Task: estimate the DFT (LDA) result for β-molybdenum disilicide [P6_222].
Answer: cell volume V (9 atoms) 117.1 Å³

Q: What does PET-OMat-S (machine-learned potential) give for rhombohedral Nb4Mo [R-3m]?
A: The cell volume V (hexagonal axes) is 265.7 Å³ and the number of atoms in the cell is 15.

Task: estimate the DFT (r2SCAN) result for monoclinic Cs3Y2ScSe3S3 [Cm].
Answer: conventional cell volume (Z = 2) 715.2 Å³

Q: What does PET-OMat-S (machine-learned potential) give for Ba3PbS4 [P4/mmm]?
A: The conventional cell volume is 256.9 Å³ and the number of formula units Z is 1.

Task: estimate the r2SCAN+rVV10 result for trigonal TiS2 (titanium disulfide) [P-3m1].
Answer: unit cell volume 57.76 Å³ and number of formula units Z 1

Task: estimate the PET-OMAD-S (machine-learned potential) result for rhombohedral VTi3C3N [R3m].
Answer: conventional cell volume (hexagonal axes, Z = 3) 225.9 Å³ and volume per atom 9.411 Å³

Task: estimate the PET-OMat-S (machine-learned potential) result for NbO2 [P21/c].
Answer: cell volume V (12 atoms) 147.3 Å³ and volume per atom 12.27 Å³

Task: estimate the HSEsol result for CsRbPdI6 [F-43m].
Answer: unit cell volume 1413 Å³ and number of formula units Z 4

Task: estimate the DFT (PBE) result for trigonal NaLiFe4O6 [P-3m1].
Answer: conventional cell volume 121.8 Å³, number of formula units Z 1 and volume per atom 10.15 Å³

Q: What does DFT (PBEsol) give for monoclinic AuAg7InSn [Pm]?
A: The volume of the unit cell (10 atoms) is 181.7 Å³.

Q: What does DFT (r2SCAN) give for hexagonal Ca3Ta2O3S4 [P6_3]?
A: The unit cell volume is 447.1 Å³, the number of atoms in the cell is 24 and the volume per atom is 18.63 Å³.

Q: What does MACE-MPA-0 (machine-learned potential) give for orthorhombic Ti4N3 [Cmmm]?
A: The unit cell volume (14 atoms) is 151.9 Å³.

Task: estimate the DFT (r2SCAN) result for monoclinic LuCu5S4 [C2/m].
Answer: volume of the conventional unit cell (20 atoms) 331.6 Å³

Q: What does DFT (r2SCAN) give for orthorhombic GaAl4N5 [Imm2]?
A: The unit cell volume is 212.2 Å³ and the number of formula units Z is 2.

Task: estimate the hybrid DFT (HSE06) result for tetragonal Tl4WO5 [I4].
Answer: volume of the unit cell 373.4 Å³ and number of formula units Z 2

Task: estimate the DFT (PBEsol) result for trigonal EuCd2PSb [P3m1].
Answer: cell volume V 125.7 Å³, number of atoms in the cell 5 and volume per atom 25.15 Å³

Q: What does MACE-MPA-0 (machine-learned potential) give for ZnS [P63/mmc] (remark: doubtful: it relaxed to a cell whose proportions differ from the given one's by over 8%)?
A: The unit-cell volume is 317.2 Å³ and the number of atoms in the cell is 12.

Task: estimate the hybrid DFT (HSE06) result for tetragonal Ca3AgMg2 [P4/mmm].
Answer: unit cell volume 179.3 Å³, number of atoms in the cell 6 and volume per atom 29.89 Å³

Q: What does r2SCAN+rVV10 give for triclinic Na4CdO3 [P-1]?
A: The unit-cell volume (16 atoms) is 235.2 Å³.

Task: estimate the hybrid DFT (HSE06) result for tetragonal Ag16Ga8AlB7Se32 [I-4].
Answer: unit-cell volume 2868 Å³ and number of atoms in the cell 128

Task: estimate the DFT (r2SCAN) result for Cd5HgTe6 [P31m].
Answer: volume of the unit cell (Z = 1) 423.8 Å³

Q: What does DFT (LDA) give for hexagonal NbOSe [P6_3mc]?
A: The unit cell volume (6 atoms) is 97.52 Å³.

Q: What does HISS give for rhombohedral PbSn4Te5 [R-3m]?
A: The unit-cell volume (hexagonal axes, 30 atoms) is 972.9 Å³.

Q: What does r2SCAN+U give for tetragonal In2Cr2O7 [I-4]?
A: The conventional cell volume (Z = 4) is 476.5 Å³.